Simulation summary

C26H16Se2 (P21/c) was studied in r2SCAN0, where its calculated minimum direct band gap equals 3.628 eV.
Within r2SCAN+rVV10, ZnSnAs₂ (zinc tin arsenide) (R3m) is found to have a vibrational free energy F_vib at T = 50 K of 28 meV per atom, a vibrational free energy F_vib at T = 100 K of 23 meV per atom, a vibrational free energy F_vib at T = 298 K of -33 meV per atom, a vibrational free energy F_vib at T = 600 K of -177 meV per atom and a vibrational free energy F_vib at T = 1000 K of -429 meV per atom.
Cd2P3Cl (C2/c) was studied in r2SCAN, where its ΔE(VB1–VB2) equals 0.47 eV.
Cd7 S4 Se1 Te2 (Imm2) was studied in PBEsol, where its average volume per atom equals 27.6 Å3/atom.
intermetallic ZrTaMo (Imma) was studied in r2SCAN, where its EFG tensor eigenvalue Vzz for Zr equals -0.84 ×10²¹ V/m², its (Vxx − Vyy)/Vzz at the Zr site equals 0.02, its Zr quadrupolar coupling magnitude equals 3.57 MHz, its max. NQR freq. (Zr) equals 1.07 MHz, its EFG tensor eigenvalue Vzz for Ta equals -6.13 ×10²¹ V/m² and its (Vxx − Vyy)/Vzz at the Ta site equals 0.77.
As6 Gd1 In17 Se36 (P1) was studied in r2SCAN+rVV10 (remark: the magnetic order is undecided), where its largest atom-resolved magnetic moment equals 6.98 μ_B, its magnetization equals 0.05 T and its energy gain of the FM state over the most stable alternative spin configuration equals 0.0 meV per magnetic atom.
B2 O16 Pt1 S4 (P1̄) was studied in r2SCAN and r2SCAN+rVV10, where its static εr equals 4.3.
A random alloy of CuAl₀.₃₇₅Ga₀.₆₂₅S₂ (I4̄2d) was studied in r2SCAN, where its average first-neighbour Al–S interatomic distance equals 2.27 Å and its average first-neighbour Ga–S interatomic distance equals 2.29 Å.
intermetallic Cu₃Au₃Al₂ (Immm) was studied in r2SCAN, where its interband part of Im ε(ω) at a photon energy of 0.5 eV equals 67, its interband part of Im ε(ω) at a photon energy of 0.75 eV equals 43, its interband part of Im ε(ω) at a photon energy of 1 eV equals 36, its interband part of Im ε(ω) at a photon energy of 1.25 eV equals 21, its interband part of Im ε(ω) at a photon energy of 1.5 eV equals 14 and its interband part of Im ε(ω) at a photon energy of 2 eV equals 7.4.
Within r2SCAN+rVV10, Sr₂CuCl₆ (strontium copper chloride) (P2₁/c) is found to have a Sr-projected ⟨ωph⟩ of 108 1/cm, a Cu-projected ⟨ωph⟩ of 150 1/cm and a Cl-projected ⟨ωph⟩ of 166 1/cm.
Within r2SCAN+rVV10 with HSE06 band edges, hexagonal BeO (112̄0) grown on cubic RbCl (110) is found to have a VBO (BeO relative to RbCl) of -0.364 eV and a CBO (BeO relative to RbCl) of 2.94 eV.
K₄WO₅ (potassium tungsten oxide) (P1̄) was studied in r2SCAN, where its 3p orbital population per K atom (occupied states) equals 5.9, its DOS-weighted average of E − E_VBM over occupied K 3p states equals -12.31 eV, its 5d orbital population per W atom (occupied states) equals 3.1, its DOS-weighted average of E − E_VBM over occupied W 5d states equals -3.69 eV, its 2p orbital population per O atom (occupied states) equals 5.0 and its DOS-weighted average of E − E_VBM over occupied O 2p states equals -1.79 eV.
Within r2SCAN, intermetallic MoMnRuAl (F4̄3m) is found to have a maximum sphere-projected spin moment of 3.30 μ_B.
CuAmW2O8 (P-1) was studied in r2SCAN, where its average volume of copper atoms by Bader partitioning equals 13.8 Å³, its average volume of americium atoms by Bader partitioning equals 17.2 Å³, its average volume of tungsten atoms by Bader partitioning equals 9.3 Å³ and its average volume of oxygen atoms by Bader partitioning equals 13.5 Å³.
ordered Mg₀.₇₅Zn₀.₂₅S (P4̄3m) was studied in r2SCAN, where its maximum e33 over all directions equals 0.31 C m⁻², its maximum longitudinal piezoelectric strain constant equals 4.6 pC/N, its max. shear d coefficient equals 7.9 pC/N, its absolute value of the hydrostatic piezoelectric modulus dh equals 0.0 pC/N, its maximum g33 over all directions equals 72.8 mV m/N and its highest thickness coupling coefficient k_t² equals 1.5 %.
CsSn₂F₅ (cesium tin fluoride) (I4/mmm) (on the lattice of CsPb2F5) was studied in r2SCAN, where its lowest ω_opt(Γ) (< 0 if imaginary) equals -224.6 1/cm, its mean clamped-ion dielectric constant equals 3.376, its polarization-averaged long-wavelength refractive index equals 1.837 and its birefringence (ne − no) equals -0.145.